First-principles data

ZnGa2Te2Se2 (space group P1) | r2SCAN+rVV10 | elastic constant (C44) 36.0 GPa | elastic constant (C55) 35.5 GPa | elastic constant (C66) 33.7 GPa | elastic constant (C14) 0.3 GPa | elastic constant (C15) -1.0 GPa | elastic constant (C16) -0.4 GPa
MgGe(BO3)2 (space group R-3) | r2SCAN | bulk modulus 168 GPa
(111) half-Heusler ScNiBi surface, Sc termination above Ni, from the bulk band edges | HSE06 | surface ionization energy 3.40 eV
V3Te2 (space group I4/mmm) | LDA | lowest optical phonon at the zone centre (negative if imaginary) 43.55 cm⁻¹
Eu2Cu(SO4)2(OH)4 (space group P21/c) | r2SCAN | elastic constant (C44) 31.3 GPa | elastic constant (C55) 22.5 GPa | elastic constant (C66) 26.3 GPa | elastic constant (C15) 8.5 GPa | elastic constant (C25) 1.6 GPa | elastic constant (C35) -5.4 GPa
Cu3(SeO3)2F2 (space group C2/m) | HSE06 | electronic permittivity 3.44 | refractive index 1.85 | birefringence 0.203 | reflectance below the gap 0.090 | electronic polarisability 18.1 Å³ per formula unit
full-Heusler Co2MnAl(100)/tetragonal Cu2ZnGeSe4(001) junction | r2SCAN+rVV10 | shortest distance across 2.38 Å | interface dipole -0.41 eV
TaCu5Au4 (space group P4/mmm) | r2SCAN | mean interband ε2 from 800 to 2500 nm 48
Ca4PdZn (space group P4/mmm) | PET-OMat-S (machine-learned potential) | formation energy -0.33 eV/atom
CsAu3S2 (space group P-3m1), temperature: 900, bands: hse06, carriers: holes, doping: 19 | AMSET without the carriers' screening of phonons (r2SCAN's bands fitted to HSE06's, with spin-orbit coupling) | Seebeck coefficient with 10¹⁹ holes per cm³ at 900 K by AMSET 459 μV/K | peak power factor with holes at 900 K by AMSET 4.2 μW/(cm K²) | peak power factor with holes at 900 K by AMSET along the best axis 5.7 μW/(cm K²) | ratio of the best axis's peak power factor with holes at 900 K by AMSET to the worst axis's at that doping 5.4 | peak figure of merit with holes at 900 K for an assumed lattice 0.31
LaRhCuZn (space group R3m) | r2SCAN | mean Bader charge (La) 1.45 e | mean Bader charge (Rh) -1.09 e | mean Bader charge (Cu) -0.41 e | mean Bader charge (Zn) 0.05 e
Ni6SiTe2 (space group I4mm) | r2SCAN | net spin moment (with spin-orbit coupling) 0.48 μB per formula unit
Ca3Pb (space group Pm-3m) | r2SCAN with spin–orbit coupling (remark: The undoped crystal's own electrons and holes change the coefficient by 10 μV/K or more up to 10²⁰ per cm³ at 300 K, up to 10²¹ at 600 K and up to 10²¹ at 900 K, and the second set's often at heavier doping and lower temperature too. Those values, of which some even have their sign reversed, hang on the overlap, and on giving electrons and holes the same relaxation time. r2SCAN can close a real gap. HSE06 gives these bands no gap) | undoped Seebeck coefficient (300 K) -15 μV/K | undoped Seebeck coefficient (600 K) -23 μV/K | undoped Seebeck coefficient (900 K) -35 μV/K
BaCaPt2Sn4 (space group Amm2) | r2SCAN | bulk modulus 60 GPa
CaTi4N6 (space group Cmcm) | r2SCAN | electron Frohlich coupling 0.852 | electron polaron binding 66 meV | electron polaron mass 1.1 m_e | mean longitudinal polar phonon 77 meV
Hf2Sn2S5Se3 (space group P3m1), chlorine atom occupying a sulfur lattice site (ClS) (site 4 of 5), 1 of 15 replaced | r2SCAN+D3(BJ) | lattice constant a 3.707 Å | lattice constant c 24.16 Å | mean distance from the doped site to its 3 nearest neighbours 2.769 Å | change in volume per atom 0.771 %
perovskite GdScO3, neutral vacancy on the scandium sublattice (VSc), under scandium-rich conditions | r2SCAN | formation energy 14.06 eV
Ag12In3Sn (space group P4/mmm) | HSE06 | density of states within about 0.4 eV of the Fermi level 0.254 states/eV per atom
SrTe2 (space group I4/mcm), electron carriers | r2SCAN with spin–orbit coupling (remark: The undoped crystal's own electrons and holes change the coefficient by 10 μV/K or more up to 10¹⁸ per cm³ at 600 K and up to 10¹⁹ at 900 K, and the second set's often at heavier doping and lower temperature too. Those values hang on the gap, and on giving electrons and holes the same relaxation time. r2SCAN usually makes a gap too narrow. HSE06 gives these bands a gap of 0.84 eV) | Seebeck coefficient at 600 K (doping 1e+18 per cm³) -368 μV/K | Seebeck coefficient at 600 K (doping 1e+19 per cm³) -516 μV/K | Seebeck coefficient at 600 K (doping 1e+20 per cm³) -330 μV/K | Seebeck coefficient at 600 K (doping 1e+21 per cm³) -155 μV/K
ZrSi2O6 (space group C2/c), 300 K | r2SCAN | frequency below which heat is carried in 100 nm grains (50%) 102 cm-1 | frequency below which heat is carried in 100 nm grains (90%) 351 cm-1
InGaAl2O6 (space group R-3), +1% [0001] uniaxial strain | PBEsol (remark: without LO-TO splitting) | highest zone-center phonon frequency 680 cm-1
(010) GaP3O9 surface (space group P21/c), O termination above PO, from the bulk band edges | HSE06 | surface electron affinity 3.28 eV
Cs2AgAuBr2Cl4 (space group I4/mmm) | r2SCAN+rVV10 | distance to the next valence band 0.85 eV
CrCoRuGa (space group F-43m) | r2SCAN | colour CIELAB (L*) 81 | colour CIELAB (a*) -2 | colour CIELAB (b*) 3 | colour CIELAB (C*) 4